DFT results

* K2MgZr2Se6 (space group C2/m, monoclinic): r2SCAN+rVV10 distance to the convex hull 0.0 meV atom⁻¹, cohesive energy of the solid 4.48 eV per atom, mass per unit volume 4.15 g/cm3
* CsBa2PuO6 (space group P21/c, monoclinic): r2SCAN+U distance to the convex hull 0.0 meV atom⁻¹, mass per unit volume 6.33 g/cm3
* FeAlBr6 (space group Cm, monoclinic): r2SCAN+U+rVV10 distance to the convex hull 61 meV atom⁻¹, mass per unit volume 3.45 g/cm3
* Ba2Sc2(B2O5)(BO3)2 (space group C2/c, monoclinic): DFT-r2SCAN distance to the convex hull 0.0 meV atom⁻¹, cohesive energy of the solid 6.75 eV per atom, mass per unit volume 4.14 g/cm3
* LiBa4Pa3S12 (space group Im-3m, cubic): r2SCAN+rVV10 distance to the convex hull 55 meV atom⁻¹, cohesive energy of the solid 5.45 eV per atom, mass per unit volume 4.90 g/cm3, formation enthalpy with spin-orbit coupling -2.059 eV per atom
* Mg2MnVO6 (space group P1, triclinic): r2SCAN+U distance to the convex hull 96 meV atom⁻¹, mass per unit volume 4.18 g/cm3
* LiAcTh2N4 (space group Cmcm, orthorhombic): DFT-r2SCAN distance to the convex hull 0.0 meV atom⁻¹, cohesive energy of the solid 6.08 eV per atom, mass per unit volume 9.47 g/cm3, formation enthalpy with spin-orbit coupling -1.559 eV per atom
* Rb2SrCdI6 (space group R-3, rhombohedral): r2SCAN+rVV10 distance to the convex hull 53 meV atom⁻¹, cohesive energy of the solid 2.81 eV per atom, mass per unit volume 4.28 g/cm3, formation enthalpy with spin-orbit coupling -1.433 eV per atom
* MgFeCr4O8 (space group Cm): r2SCAN+U distance to the convex hull 2 meV atom⁻¹, mass per unit volume 4.71 g/cm3
* BaBeUS4 (space group P21/m, monoclinic): DFT-r2SCAN distance to the convex hull 33 meV atom⁻¹, cohesive energy of the solid 5.14 eV per atom, mass per unit volume 5.29 g/cm3, formation enthalpy with spin-orbit coupling -1.827 eV per atom
* Ni2PdF8 (space group C2/m, monoclinic): r2SCAN+U distance to the convex hull 69 meV atom⁻¹, mass per unit volume 4.90 g/cm3
* Rb2Zn2OS2 (space group C2/m, monoclinic): DFT-r2SCAN distance to the convex hull 27 meV atom⁻¹, cohesive energy of the solid 3.22 eV per atom, mass per unit volume 4.11 g/cm3